Calculated properties

[r²SCAN+rVV10 with HSE06 band edges] BeCdSn2As4 (No. 82), missing As atom (remark: further charges may be stable): (0/-1) CTL above the VBM = 0.30 eV, (0/-1) CTL below the CBM = 0.53 eV
[r2SCAN meta-GGA] LaPtSi2 (No. 63), (100) facet: surface formation energy = 1.43 J m⁻²
[r2SCAN meta-GGA] LaP2O4I (No. 123): formation energy per atom = -1.48 eV atom⁻¹
[r2SCAN meta-GGA] K2NiF4-type Pr2NiO4: ⟨μ_spin(Ni)⟩ including induced moments = 1.8 μB